DFT results

With r2SCAN, we obtain for AgO24P6Sn4 (space group #2) a band-gap shift per unit pressure of 44.9 meV/GPa, a theoretical band gap volume deformation potential of -2.91 eV, a theoretical logarithmic volume derivative of the minimum direct bandgap of -2.93 eV and a bulk modulus of 64.8 GPa.